{"compound": "MgCdSe2", "space_group": "P-4m2", "method": "r2SCAN+rVV10", "phonon contribution to the entropy (T = 50 K) [J/(mol K)]": 25.2, "phonon contribution to the entropy (T = 100 K) [J/(mol K)]": 60.0, "phonon contribution to the entropy (T = 200 K) [J/(mol K)]": 114.0, "phonon contribution to the entropy (T = 298 K) [J/(mol K)]": 150.4, "phonon contribution to the entropy (T = 600 K) [J/(mol K)]": 217.6, "phonon contribution to the entropy (T = 1000 K) [J/(mol K)]": 268.4}
{"compound": "BeSe2Zn", "space_group": "Cm", "method": "DFT-r2SCAN", "phonon contribution to the entropy (T = 50 K) [J/(mol K)]": 11.6, "phonon contribution to the entropy (T = 100 K) [J/(mol K)]": 37.2, "phonon contribution to the entropy (T = 200 K) [J/(mol K)]": 82.0, "phonon contribution to the entropy (T = 298 K) [J/(mol K)]": 115.2, "phonon contribution to the entropy (T = 600 K) [J/(mol K)]": 180.0, "phonon contribution to the entropy (T = 1000 K) [J/(mol K)]": 230.0}